First-principles data

* orthorhombic cesium metaarsenite (#40): r²SCAN volume of the conventional unit cell 423.2 Å³, number of formula units Z 4, volume per atom 26.45 Å³
* Sr3Ga2O6 (R-3c): SevenNet-0+D3(BJ) (machine-learned potential) volume of the unit cell (hexagonal axes, 66 atoms) 1031 Å³
* monoclinic FeCo$_{2}$NiB$_{2}$ (#8): PBEsol volume of the conventional unit cell 101.9 Å³, number of atoms in the cell 12, volume per atom 8.489 Å³
* tetragonal K$_{4}$AgCuGeF$_{12}$ (#109): r2SCAN+U volume of the unit cell (Z = 4) 1203 Å³
* cubic YZrIn$_{2}$ (#225): HSE06 unit cell volume 384.6 Å³, number of formula units Z 4
* TiNbMn2 (P4/mmm): PET-OMat-S (machine-learned potential) conventional cell volume (Z = 1) 55.39 Å³, volume per atom 13.85 Å³
* trigonal Ba$_{5}$V$_{5}$O$_{14}$ (#164): r²SCAN cell volume 347.3 Å³, number of atoms in the cell 24, volume per atom 14.47 Å³
* Y6CoBiSb (P-6): PBEsol unit-cell volume (Z = 1) 235.4 Å³
* orthorhombic Cs$_{2}$AuP (#63): LDA unit cell volume 499.2 Å³, number of formula units Z 4, volume per atom 31.20 Å³
* triclinic Cu$_{2}$TeI$_{2}$Br$_{4}$ (#2): rVV10 cell volume 280.2 Å³, number of atoms in the cell 9
* hexagonal BaZnBO$_{3}$F (#174): LDA+U unit cell volume 88.76 Å³, number of formula units Z 1
* tetragonal PtAuAgIn (#131): PBEsol cell volume V (8 atoms) 136.2 Å³, volume per atom 17.02 Å³